DFT results

When Mn$_{3}$FeAl$_{4}$ [I4/mmm, no. 139] is calculated with r2SCAN (remark: the magnetic order is undecided), the site magnetic moment (max.) is 3.17 μ_B, the magnetization is 0.00 T, the absolute value of the spin polarization at E$_{F}$ is 0.00 % and the E(lowest non-FM order) − E(FM) is -44 meV per magnetic atom. When K$_{4}$PbU$_{3}$O$_{12}$ [Im$\bar{3}$m, no. 229] is calculated with r2SCAN, the shortest U–O bond length is 1.93 Å, the shortest Pb–O bond length is 2.43 Å and the shortest K–O bond length is 3.08 Å. We ran r2SCAN on LaPd$_{2}$SnSb [P4/nmm, no. 129] and found that its 5d-projected local density of states at the Fermi level per eV per lanthanum atom is 0.84, its 4f-projected local density of states at the Fermi level per eV per lanthanum atom is 0.11, its 4d-projected local density of states at the Fermi level per eV per palladium atom is 0.31, its 5s-projected local density of states at the Fermi level per eV per tin atom is 0.047, its 5p-projected local density of states at the Fermi level per eV per tin atom is 0.61 and its 5s-projected local density of states at the Fermi level per eV per antimony atom is 0.098. When a (010)-oriented surface of SrMg$_{9}$Cu$_{3}$ [C2/m, no. 12] is calculated with r2SCAN (remark: on the SrMgCu side of (010), next to Cu), the activation barrier E$_{a}$ for dissociative adsorption of H$_{2}$(g) calculated with the r2SCAN functional is 0.255 eV and the r2SCAN TS energy for H$_{2}$ dissociation relative to the gas-phase molecule and clean surface is 0.26 eV.